Within r2SCAN+rVV10, C₉H₁₁ClCuN₆ (space group #31) is found to have a rigidity modulus of 7.4 GPa, an elastic modulus of 19.5 GPa, a Poisson's ratio ν of 0.32, a calculated density of 1.74 g/cm^3, an incompressibility K of 14.3 GPa and a universal anisotropy index A^U of 4.3. Zr₄Ge₂CN (space group #164) was studied in DFT (r2SCAN), where its reflectivity for light of wavelength 450 nm equals 52 %, its reflectivity for light of wavelength 550 nm equals 49 %, its reflectivity for light of wavelength 633 nm equals 49 % and its reflectivity for light of wavelength 650 nm equals 50 %. Within r2SCAN+rVV10, PaCaRb₂Te₄ (space group #10) is found to have an E_hull of 0.0 meV per atom, a cohesive energy of the solid of 4.03 eV/atom, a calculated density of 5.17 g/cm^3 and a spin-orbit-corrected formation energy per atom of -1.426 eV/atom. Within DFT (r2SCAN), In₄LaCa₂Sr (space group #166) is found to have a magnitude of CQ(Ca) of 0.225 MHz, a highest pure quadrupole resonance frequency of calcium of 0.048 MHz, a principal component of the electric field gradient at the lanthanum site of -2.79 ×10²¹ V/m², a La-site field-gradient asymmetry parameter of 0.00, a magnitude of CQ(La) of 13.9 MHz and a highest pure quadrupole resonance frequency of lanthanum of 2.98 MHz. Ba₃NF₃ (space group #11) was studied in hybrid DFT (HSE06), where its calculated bandgap energy equals 2.3 eV. Within DFT (r2SCAN), CaScCu2Si2 (space group P-3m1) (remark: without LO-TO splitting) is found to have a maximum zone-center phonon frequency (no LO-TO splitting) of 333 cm^-1. PbRb₃Ge₂Cl₉ (space group #164) was studied in r2SCAN shifted to the HSE06 gap + spin-orbit coupling, where its zero-frequency electronic refractive index equals 2.22, its high-frequency dielectric constant equals 4.92, its refractive index n (λ = 589 nm) equals 2.51, its long-wavelength birefringence equals 0.013, its refractive-index anisotropy at 589 nm equals 0.059 and its direct absorption edge (α = 1 μm⁻¹) equals 1.22 eV. the tetragonal spinel NbZnLiO₄(100) surface (a half-occupied layer of Li termination above 2 O, from the bulk band edges) was studied in hybrid DFT (HSE06), where its E_vac − E_CBM equals 2.7 eV. Within r2SCAN+rVV10 with HSE06 band edges, cubic PbTiO₃(110) deposited on cubic AlSb(110), lattice match 2 is found to have a hole barrier from PbTiO₃ into AlSb of -1.76 eV and an electron barrier from AlSb into PbTiO₃ of -0.604 eV. Within DFT (r2SCAN), CuPt₄Ca₂Ge₃ (space group #115) is found to have a plasma frequency of 4.39 eV, a root-mean-square Fermi velocity of 5.05 ×10⁵ m/s, a ρλ of 13.8 ×10⁻¹⁶ Ω m², a min. plasma freq. of 3.32 eV, a highest plasma frequency ωp in any direction of 4.84 eV and a product of bulk resistivity and mean free path (ρ0λ) along the optimal axis of 10.7 ×10⁻¹⁶ Ω m². NbFeBa₄O₈ (space group #14) was studied in PBEsol+DMFT at 600 K, where its share of the density of states projected onto magnetic ions at the poorer edge of that gap equals 0.00 %. Sr5Te3SSe (space group Cm) was studied in hybrid DFT (HSE06), where its calculated bandgap energy equals 2.5 eV. Within DFT (r2SCAN), PdSrS₂O (space group #63) is found to have a density of electronic states g(E) within roughly 0.2 eV on either side of the Fermi level of 0.414 states/eV per atom. Within DFT (LDA), delafossite AlAgO₂ (space group #166) is found to have a formation energy per atom of -2.3 eV/atom. GeI₂ (space group #166) was studied in r2SCAN+rVV10, where its me* (DOS) equals 0.46 mₑ, its effective DOS Nc (T = 300 K) equals 7.8e+18 per cm³, its energy difference between the first and second conduction bands equals 0.41 eV, its hole eff. mass equals 1.2 mₑ, its hole density-of-states effective mass equals 3.3 mₑ and its effective density of states for holes at T = 300 K equals 1.5e+20 per cm³. Within r2SCAN+rVV10 with HSE06 band edges, rhombohedral CdCN₂(01-12) deposited on hexagonal LaBr₃(10-11) is found to have a hole barrier from CdCN₂ into LaBr₃ of 1.18 eV and an electron barrier from LaBr₃ into CdCN₂ of 0.37 eV.